Computed values

When hole transport in lithiowodginite (LiTa₃O₈) is calculated with r2SCAN with spin–orbit coupling, the Seebeck coefficient S at room temperature and doping concentration 1e+18 cm⁻³ is 636 μV K⁻¹, the Seebeck coefficient S at room temperature and doping concentration 1e+19 cm⁻³ is 438 μV K⁻¹, the Seebeck coefficient S at room temperature and doping concentration 1e+20 cm⁻³ is 248 μV K⁻¹ and the Seebeck coefficient S at room temperature and doping concentration 1e+21 cm⁻³ is 100 μV K⁻¹.
When a neutral Y vacancy defect (site 1 of 2) in Y₃TaPt₁₂ in P4/mmm, tetragonal (supercell size: 32 atoms) is calculated with r²SCAN, the near-Fermi-level density of states (DOS, window half-width ≈ 0.4 eV) is 0.582 states/eV per atom.
We ran r2SCAN+rVV10 on a cesium auride (110) [Pm3̄m]/indium arsenide (110) [F4̄3m] stack and found that its work of separation is 0.550 J m⁻², its shortest nearest-neighbour distance across the interface is 2.81 angstrom and its interface dipole is -2.01 eV.
When Ba₂NdIrO₆ in Fm3̄m, cubic is calculated with r²SCAN, the average QTAIM atomic volume of Ba is 23.6 Å^3, the average QTAIM atomic volume of Nd is 15.4 Å^3, the average QTAIM atomic volume of Ir is 10.9 Å^3 and the average QTAIM atomic volume of O is 13.5 Å^3.
We ran optPBE-vdW on Ta₂Nb₃W in Cm, monoclinic and found that its near-Fermi-level density of states (DOS, window half-width ≈ 0.4 eV) is 1.217 states/eV per atom and its Ta₅W–Nb₅W mixing energy (C2/m endmembers as reference) is 5.423 meV/atom.
When ordered Sc₀.₁₂₅Al₀.₈₇₅N(001) surface in Cm, monoclinic (ScAlN₂-terminated, with Al₂N₂ beneath, from the bulk band edges) is calculated with HSE, the E_vac − E_CBM is -0.28 eV.
We ran r2SCAN shifted to the HSE06 gap on Ag(BF₄)₃ in R3c, rhombohedral and found that its static refractive index n(0) is 1.78, its optical permittivity ε_opt is 3.16, its n(589 nm) is 2.30, its long-wavelength refractive-index anisotropy is 0.036, its birefringence Δn at 589 nm is 0.209 and its threshold energy for direct absorption of 1 per micrometer is 1.69 eV.
When conduction electrons in Al₂Si₄O₁₀(O₂) in P1̄, triclinic is calculated with r2SCAN with spin–orbit coupling (remark: The electrons are so heavy that they may hop rather than move in bands, which the calculation assumes), the Seebeck coefficient S at T = 600 K and doping concentration 1e+18 cm⁻³ is -745 μV K⁻¹, the Seebeck coefficient S at T = 600 K and doping concentration 1e+19 cm⁻³ is -547 μV K⁻¹, the Seebeck coefficient S at T = 600 K and doping concentration 1e+20 cm⁻³ is -348 μV K⁻¹ and the Seebeck coefficient S at T = 600 K and doping concentration 1e+21 cm⁻³ is -144 μV K⁻¹.
We ran r²SCAN on La₂Pt₃AuSb₄ in P4̄m2, tetragonal and found that its avg. Bader charge (La) is 1.65 e, its avg. Bader charge (Pt) is -1.16 e, its avg. Bader charge (Au) is -0.79 e and its avg. Bader charge (Sb) is 0.25 e.
When ScInS₃ in Cmc2₁, orthorhombic is calculated with AMSET without the carriers' screening of phonons (r2SCAN's bands fitted to HSE06's, with spin-orbit coupling), the μn at 600 K from AMSET is 5 cm² V⁻¹ s⁻¹, the n-type PF_max at 600 K calculated with AMSET is 9.7 μW/(cm K²), the thermoelectric power from AMSET for 10¹⁹ electrons/cm³ at 600 K is -494 μV K⁻¹, the ZT at optimal n-type doping (T = 600 K, assumed κL) is 0.46, the AMSET electron mobility along the second-best axis at 600 K is 7 cm² V⁻¹ s⁻¹ and the intrinsic electron–polar-phonon scattering rate at 600 K is 291.9 per ps.
We ran r²SCAN on Zr₂Ni₆Zn in C2/m, monoclinic and found that its elastic constant C44 is 60.6 GPa, its elastic constant C55 is 69.9 GPa, its elastic constant C66 is 72.8 GPa, its elastic constant C15 is -14.6 GPa, its elastic constant C25 is 30.8 GPa and its elastic constant C35 is -5.8 GPa.
When Th2Ta2ON4S2 in I4/mmm is calculated with r²SCAN, the B0 is 159 GPa.
When Ba₂MgAg in Cmcm, orthorhombic is calculated with r²SCAN, the electron occupation of the 5p subshell per barium atom is 6.0, the occupied Ba 5p band centre relative to EF is -14.48 eV, the electron occupation of the 4d subshell per silver atom is 9.9 and the occupied Ag 4d band centre relative to EF is -4.81 eV.
When PtTeIBr in P2₁/m, monoclinic is calculated with r2SCAN+rVV10 shifted to the HSE06 gap, the calculated offset of the absorption onset above the band gap is 0.70 eV, the threshold energy for direct absorption of 10 per micrometer is 1.28 eV, the direct optical absorption coefficient α at λ = 589 nm is 53 per μm and the ideal PCE at 0.5 μm absorber thickness (direct transitions only) is 5.8 %.
When Mo₂FeGaN in P4/mmm, tetragonal is calculated with r²SCAN, the dNN(Fe–N) is 1.88 angstrom, the dNN(Mo–N) is 2.05 angstrom and the dNN(Mo–Ga) is 2.79 angstrom.
When CaFeO₃ in P1̄, triclinic is calculated with r2SCAN+U, the conduction-band density-of-states effective mass is 4.3 mₑ, the 300 K effective density of conduction-band states NC is 2.2e+20 cm^-3, the spacing of the two lowest conduction bands in the spin channel of the CBM is 0.19 eV, the hole effective mass is 5.6 mₑ, the hole DOS mass mdh is 8.5 mₑ and the effective DOS Nv (T = 300 K) is 6.2e+20 cm^-3.
We ran AM05+U on NpCl₃ in P6₃/m, hexagonal (uniaxially strained by +1.5% along [0001]) and found that its maximum local spin moment is 4.043 μ_B, its E(ε) − E(0) is 0.782 meV/atom and its uniaxial stress (+ tensile, − compressive) is 0.680 GPa.
When La₇Ir₂Sn₂ in Imm2, orthorhombic is calculated with r²SCAN, the net μ_spin (SOC) is 1.96 μB per formula unit.
When Tb₂HfS₅ in Pnma, orthorhombic is calculated with r²SCAN (remark: 4f levels left out), the distance to the convex hull is 0.0 meV/atom, the ρ is 6.71 g/cm3 and the ΔEf with SOC is -2.179 eV atom⁻¹.
When C₁₆H₈N₂ in P1̄, triclinic is calculated with rVV10 (remark: doubtful: the cell isn't fully relaxed), the mh* (harmonic average over directions) is 2.929 mₑ.
When KLiNpBr₆ in P3̄1c, trigonal is calculated with r2SCAN+U, the magnetic polarization J is 0.11 T.
We ran r²SCAN on CsB3O5 in P212121 and found that its strongest IR peak position is 910 cm-1, its intensity of the strongest IR band is 780 km/mol, its total infrared absorption intensity is 7210 km/mol and its highest polar LO phonon frequency is 1532 cm-1.
When AuI in Cmme, orthorhombic is calculated with r2SCAN+rVV10 shifted to the HSE06 gap, the static refractive index n(0) is 2.57, the optical permittivity ε_opt is 6.61, the n(589 nm) is 2.79, the long-wavelength refractive-index anisotropy is 0.253, the birefringence Δn at 589 nm is 0.277 and the threshold energy for direct absorption of 1 per micrometer is 3.07 eV.
When YAl₂B₂N₅ in Imm2, orthorhombic is calculated with PET-OMat-S (machine-learned potential) (remark: without LO-TO splitting), the highest phonon wavenumber at q = 0 (without LO–TO splitting) is 909 cm-1.
When RbLiY2O4 in Cmcm is calculated with r2SCAN shifted to the HSE06 gap, the static refractive index n(0) is 1.83, the optical permittivity ε_opt is 3.36, the n(589 nm) is 1.86, the long-wavelength refractive-index anisotropy is 0.028, the birefringence Δn at 589 nm is 0.031 and the Abbe number is 44.
We ran PET-MAD-S 1.6+D3(BJ) (machine-learned potential) on a sheet of SbAt3 in R-3 (1 layer) and found that its cleavage energy is 0.25 J m⁻².
When LuAuO2 in P63/mmc is calculated with r²SCAN, the r2SCAN-calculated ε_inf is 5.44.
We ran r²SCAN on LiZnGe in P6̄m2, hexagonal and found that its avg. Bader charge (Li) is 0.88 e, its avg. Bader charge (Zn) is 0.01 e and its avg. Bader charge (Ge) is -0.89 e.
We ran r2SCAN with spin–orbit coupling on Ca₂SnTe₃ in Immm, orthorhombic (remark: The undoped crystal's own electrons and holes change the coefficient by 10 μV/K or more up to 10¹⁸ per cm³ at 900 K, and the second set's often at heavier doping and lower temperature too. Those values hang on the gap, and on giving electrons and holes the same relaxation time. r2SCAN usually makes a gap too narrow. HSE06 gives these bands a gap of 1.51 eV) and found that its S (undoped, τ ∝ 1/DOS, 600 K) is -708 μV K⁻¹ and its S (undoped, τ ∝ 1/DOS, 900 K) is -484 μV K⁻¹.
When amorphous Hf0.9Nb0.1O2.05 on GaN is calculated with r²SCAN (remark: a learned potential made the glass), the insulator density is 8.284 g/cm3 and the optical permittivity of the dielectric is 4.141.
When Pt₆CdSn in P4/mmm, tetragonal is calculated with r²SCAN, the interband ε2 at 3 eV is 15 and the interband ε2 at 5 eV is 6.4.
We ran SCAN on CuGe₃Si in P3̄m1, trigonal and found that its ρ is 5.23 g/cm3 and its total density of states (TDOS) at EF is 0.07 per eV per atom.